Simulation summary

* Au5Ca [F-43m]: PBEsol unit-cell volume (Z = 4) 460.0 Å³
* CuPtNi [I4mm]: r2SCAN unit-cell volume 75.42 Å³, number of atoms in the cell 6
* Pd8Zn2As [Immm]: PBEsol unit-cell volume 325.0 Å³, number of atoms in the cell 22
* Ti4N3 [I4/mmm]: SevenNet-0 (machine-learned potential) unit-cell volume (14 atoms) 152.4 Å³
* AlB2-type zirconium diboride: r2SCAN unit-cell volume 30.84 Å³, number of atoms in the cell 3
* TiNb2N3 [Cmcm]: r2SCAN unit-cell volume (24 atoms) 246.8 Å³, volume per atom 10.28 Å³
* Mg3SiS [Imma]: r2SCAN unit-cell volume 428.4 Å³, number of formula units Z 4
* WNbSe4 [P-6m2]: PBE+D3(BJ) unit-cell volume (6 atoms) 122.9 Å³, volume per atom 20.48 Å³
* Cd4SeTe3 [Cm]: PBEsol unit-cell volume 524.5 Å³, number of formula units Z 2
* Ta2Pb3O8 [C2]: r2SCAN unit-cell volume 399.1 Å³, number of atoms in the cell 26
* marcasite-type ruthenium diantimonide: r2SCAN unit-cell volume (6 atoms) 128.9 Å³
* ZnTe (zinc telluride): PET-OMat-S (machine-learned potential) unit-cell volume (Z = 4) 236.3 Å³
* AgKB2H8 [P3m1]: PET-MAD-S 1.6 (machine-learned potential) unit-cell volume 159.5 Å³, number of formula units Z 1
* In3Ga3SSe5 [Cm]: r²SCAN+D3(BJ) unit-cell volume 640.3 Å³, number of atoms in the cell 24
* SnK2CSiO7 [P21/m]: PBEsol unit-cell volume (Z = 2) 372.2 Å³, volume per atom 15.51 Å³
* HgNaCsS2 [I-4m2]: WC unit-cell volume (10 atoms) 271.5 Å³
* Lu2ZrSb2 [P4/nmm]: r²SCAN+rVV10 unit-cell volume 1024 Å³, number of atoms in the cell 40
* Mo6Ta2Ti [P-31m]: SevenNet-0 (machine-learned potential) unit-cell volume (9 atoms) 148.3 Å³
* SnBr2 [P63/m]: HSE06 unit-cell volume (Z = 6) 652.0 Å³, volume per atom 36.22 Å³
* Hg2MgSTe2 [P3m1]: r2SCAN unit-cell volume (Z = 1) 188.7 Å³
* monoclinic potassium tetrafluoroargentate(II): r2SCAN unit-cell volume 242.3 Å³, number of formula units Z 2
* AlTaO4 (aluminium tantalate) [Cmmm]: MACE-MPA-0+D3(BJ) (machine-learned potential) unit-cell volume (Z = 2) 125.3 Å³
* Nb2SB [P63/mmc]: PET-OMat-S (machine-learned potential) unit-cell volume (Z = 2) 114.8 Å³
* NiF2 (nickel(II) fluoride) [Pbcn]: r²SCAN+rVV10 unit-cell volume 128.8 Å³, number of formula units Z 4, volume per atom 10.73 Å³